Computed values

Crystal & Symmetry & System & Theory & Remark & Result \\
\hline
ordered Ga0.5Al1.5NP & Cmm2 & - & MACE-MPA-0 (machine-learned potential) & without LO-TO splitting & highest zone-center phonon 520 cm⁻¹ \\
In2C3N6 & P6_3/mcm & - & r2SCAN meta-GGA & - & density 3.78 g/cm³; energy above competing phases 68 meV/atom; cohesive energy 5.10 eV/atom \\
LiGaO2 & Pna21 & - & r2SCAN meta-GGA & - & gap slope with pressure 29.1 meV/GPa; computed gap slope with log volume -2.76 eV; computed least direct gap slope with log volume -2.76 eV; hydrostatic bulk modulus 94.8 GPa \\
Ti2O9P2 & P-1 & F dopant on an O site (F_O), site 2i at 0.25 1.0 0.11 & HSE06 hybrid DFT & further charges may be stable & transition level above valence band (+1/0) 3.77 eV; transition level below conduction band (+1/0) 1.03 eV \\
Na(111) (Im-3m)/MoSe2(0001) (P6_3/mmc) stack & - & - & r2SCAN+rVV10 & this method failed a lab check: work of separation & work of separation 0.56 J/m² \\
MgBa2C6O6N6 & R-3 & - & r2SCAN meta-GGA & - & rms displacement along one axis at 298 K (Ba) 0.093 Å; rms displacement along one axis at 298 K (Mg) 0.088 Å; rms displacement along one axis at 298 K (C) 0.084 Å; rms displacement along one axis at 298 K (O) 0.097 Å; rms displacement along one axis at 298 K (N) 0.096 Å \\
Mg3SbAs & P3m1 & temperature: 300 & r2SCAN+rVV10 & - & lattice thermal conductivity along c at 300 K by the Boltzmann equation in r2SCAN 1.25 W/(m K) \\
MnFe2TiO6 & R3 & start: r²SCAN & spin-polarised G0W0 from r2SCAN (with r2SCAN+U's spin-orbit coupling added) & - & band gap by G0W0 from r2SCAN with spin-orbit coupling 1.50 eV; splitting of the conduction edge between the spins by G0W0 from r2SCAN with spin-orbit coupling 1.16 eV; margin from the conduction edge up to the lowest empty d level by G0W0 from r2SCAN with spin-orbit coupling 0.00 eV \\
Au4Cu15Mn & P4/mmm & - & r2SCAN meta-GGA & - & electrons per atom (filled shells, Mn 3d) 5.6; band centre from the Fermi level (filled shells, Mn 3d) -3.35 eV; electrons per atom (filled shells, Cu 3d) 9.8; band centre from the Fermi level (filled shells, Cu 3d) -2.85 eV; electrons per atom (filled shells, Au 5d) 9.7; band centre from the Fermi level (filled shells, Au 5d) -5.28 eV \\
PrCoC6N6 & P6_3/mmc & - & r2SCAN meta-GGA & - & formation energy -0.10 eV per atom \\
Rh2Sn & Pnma & - & r2SCAN meta-GGA & - & vibrational free energy (50 K) 27 meV/atom; vibrational free energy (100 K) 23 meV/atom; vibrational free energy (200 K) 2 meV/atom; vibrational free energy (298 K) -30 meV/atom; vibrational free energy (600 K) -172 meV/atom; vibrational free energy (1000 K) -420 meV/atom \\
NiBr2F8 & P-1 & - & r2SCAN+rVV10 & - & electron density of states mass 7.3 m_e; effective density of conduction states at 300 K 5e+20 per cm³; distance to the next conduction band of its spin 0.01 eV; hole density of states mass 20 m_e; effective density of valence states at 300 K 2.2e+21 per cm³; distance to the next valence band of its spin 0.09 eV \\
In3Ag2LiO6 & C2/m & - & AM05 & - & electron effective mass 0.38 electron masses \\
Ga3NiTi12 & Pmmm & - & r2SCAN meta-GGA & - & field gradient Vzz (Ni) -0.50 ×10²¹ V/m²; field gradient's asymmetry (Ni) 0.42; quadrupole coupling size (Ni) 1.96 MHz; highest NQR line (Ni) 1.01 MHz \\
CrIr/a-ZrO2 & - & - & r2SCAN meta-GGA & a learned potential made the glass & work function of the parted electrode 4.44 eV; unrelaxed work of separation 2.74 J/m² \\
Ga4AgRu2 & I4/mmm & - & r2SCAN meta-GGA & - & volume 15.6 Å³ per atom \\
Al0.125Ga0.875N/Al0.875Ga0.125N on AlN(0001) & - & - & HSE06 + SOC & - & electron barrier from the first layer into the second 1.015 eV; computed first layer's gap 3.584 eV; computed second layer's gap 5.327 eV \\
Ga2Pd2TiMg & P-3m1 & - & r2SCAN meta-GGA & - & unscreened plasma energy of free electrons 4.73 eV; least unscreened plasma energy over polarisations 4.47 eV; lowest plasmon 13.42 eV; plasmonic quality −ε1/ε2 at 633 nm 0.11; sunlight absorbed by an opaque piece 44 %; daylight through a 10 nm film 29 % \\
BaCu2O2 & I41/amd & at 300 K & r2SCAN meta-GGA & - & lattice thermal conductivity (a) 3.2 W/(m K); lattice thermal conductivity (b) 3.2 W/(m K); lattice thermal conductivity (c) 2.3 W/(m K) \\
ZnB2O4 (110) & C2/c & O termination above B, from the bulk band edges & HSE06 hybrid DFT & - & surface electron affinity 2.15 eV \\
Ca6Si2NF & Fm-3m & holes & r2SCAN + SOC & The undoped crystal's own electrons and holes change the coefficient by 10 μV/K or more up to 10¹⁸ per cm³ at 600 K and up to 10¹⁹ at 900 K, and the second set's often at heavier doping and lower temperature too. Those values hang on the gap, and on giving electrons and holes the same relaxation time. r2SCAN usually makes a gap too narrow. HSE06 gives these bands a gap of 0.66 eV & Seebeck coefficient at 600 K (doping 1e+18 per cm³) 323 μV/K; Seebeck coefficient at 600 K (doping 1e+19 per cm³) 313 μV/K; Seebeck coefficient at 600 K (doping 1e+20 per cm³) 144 μV/K; Seebeck coefficient at 600 K (doping 1e+21 per cm³) 51 μV/K \\
CaLaMnMoO6 & Pc & - & HSE06 hybrid DFT & - & computed least direct gap 1.89 eV \\
In3Pd3Pt3Sc2Zr & Imm2 & - & MS0 & - & volume 17.4 Å³ per atom \\
SiO2(amorphous)/HfO2(largely crystalline) with a layer of 75% Sr–25% B mixed oxide & - & - & r2SCAN meta-GGA & a learned potential made the glass & threshold shift -0.932 V; added thickness 2.356 Å; energy per cation from its crystalline oxide -0.933 eV \\